MgRhPdZn (F-43m, No. 216) by MACE-MPA-0 (machine-learned potential) → lowest optical phonon at the zone centre (negative if imaginary) 144.8 cm⁻¹
Ca2RhPdZn (Imm2, No. 44) by r2SCAN → elastic constant (C44) 21.9 GPa, elastic constant (C55) 44.4 GPa, elastic constant (C66) 28.4 GPa
Nb3S4 (C2/m, No. 12) by r²SCAN+rVV10 → mean voltage with Li down to 0.05 V 1.12 V, capacity for Li down to 0.05 V 527 mAh/g, change of volume with Li down to 0.05 V 89 %
ordered CuGaTe1.5Se0.5 (C2, No. 5), (110) facet, top layer Cu, then Te and, on the other side, top layer Te, then Ga by r²SCAN+rVV10 → mean surface energy 0.55 J/m², mean tensile surface stress averaged over directions 0.3 N/m
CsLi2F3 (Immm, No. 71) by PET-MAD-S 1.6 (machine-learned potential) (remark: without LO-TO splitting) → highest zone-center phonon frequency 435 cm⁻¹
AgCrP2O7 (P21/c) by r²SCAN+U shifted to the HSE06 gap → refractive index at 589 nm (nearly perpendicular to the bc plane) 1.78, refractive index at 589 nm (at 9° from c) 1.80, refractive index at 589 nm (along b) 1.80
Cr3IrN (Pm-3m, No. 221) by r2SCAN → volume 11.7 Å³ per atom
ordered CdSiAs0.5P1.5 (C2, No. 5) by r2SCAN → volume 21.9 Å³ per atom